Simulation summary

| formula | space group | case | theory | result |
|---|---|---|---|---|
| Hf3Ni3As4 | I-43d | - | r2SCAN+rVV10, harmonic | first phonon band gap edge ratio from r2SCAN (upper/lower, 1 when there is no gap) 1.07; zero-point energy EZP from r2SCAN phonons 32.8 meV per atom; DFT (r2SCAN) vibrational entropy at T = 298 K 322 J/(mol K) |
| TmScRh2Te2 | P-4m2 | element: Te | r2SCAN+rVV10, harmonic | first phonon band gap edge ratio from r2SCAN (upper/lower, 1 when there is no gap) 1.1; zero-point energy EZP from r2SCAN phonons 27.6 meV per atom; DFT (r2SCAN) vibrational entropy at T = 298 K 213.0 J/(mol K); mean vibration frequency of tellurium atoms with the r²SCAN meta-GGA 139 cm^-1; ⟨F⟩_Te (r²SCAN) 157 N/m; 1D u_rms(Te) at 0 K (r2SCAN) 0.0327 Å |
| Sc7ZrV7O28(CO4) | Fmm2 | - | r2SCAN, harmonic | first phonon band gap edge ratio from r2SCAN (upper/lower, 1 when there is no gap) 1.14; zero-point energy EZP from r2SCAN phonons 77.9 meV per atom; DFT (r2SCAN) vibrational entropy at T = 298 K 835 J/(mol K) |
| BaLaPd6 | P4/mmm | - | r2SCAN, harmonic | first phonon band gap edge ratio from r2SCAN (upper/lower, 1 when there is no gap) 1; zero-point energy EZP from r2SCAN phonons 17.6 meV per atom; DFT (r2SCAN) vibrational entropy at T = 298 K 372.0 J/(mol K) |